DFT results

We ran r2SCAN with HSE06 band edges on the F_O defect in BaAg2MgV2O8 (P-3, No. 147) (site 2d at 1/3 2/3 0.98) (remark: further charges may be stable) and found that its emission width at 300 K (hole capture at charge 0) is 0.67 eV.
We ran r2SCAN with HSE06 band edges on the N_O defect in KScO2 (R-3m, No. 166) (in the growth that favours it most) and found that its formation energy with Fermi level in mid gap is 1.80 eV.
When MgPd14Sn (P4/mmm, No. 123) is calculated with r2SCAN meta-GGA, the bulk modulus is 171 GPa.
We ran r2SCAN + SOC on holes in Cs3TbF6 (Fm-3m, No. 225) and found that its Seebeck coefficient at 300 K (doping 1e+18 per cm³) is 730 μV/K, its Seebeck coefficient at 300 K (doping 1e+19 per cm³) is 532 μV/K, its Seebeck coefficient at 300 K (doping 1e+20 per cm³) is 335 μV/K and its Seebeck coefficient at 300 K (doping 1e+21 per cm³) is 156 μV/K.
We ran r2SCAN meta-GGA on Li6AsS5At (P1, No. 1) and found that its nearest neighbours (As–S) is 2.17 Å, its nearest neighbours (Li–S) is 2.37 Å and its nearest neighbours (Li–At) is 3.05 Å.
We ran r2SCAN+rVV10 on non-crystalline tantalum niobium silicon oxide (Nb/(Ta+Nb+Si) = 0.36, Si/(Ta+Nb+Si) = 0.1) (remark: a learned potential made the glass) and found that its density is 5.77 g/cm³.
When holes in Bi5CuS8 (C2, No. 5) is calculated with HSE06 + SOC, the Seebeck coefficient at 600 K (doping 1e+18 per cm³) is -46 μV/K, the Seebeck coefficient at 600 K (doping 1e+19 per cm³) is 350 μV/K, the Seebeck coefficient at 600 K (doping 1e+20 per cm³) is 232 μV/K and the Seebeck coefficient at 600 K (doping 1e+21 per cm³) is 74 μV/K.
We ran r2SCAN meta-GGA on LaRhSi2 (R-3m, No. 166) and found that its resistivity from phonons at 300 K (in the basal plane) is 32.36 μΩ cm, its resistivity from phonons at 300 K (along c) is 62.02 μΩ cm, its electron-phonon coupling constant λ is 0.526 and its electrons' mean free path at 300 K is 5.457 nm.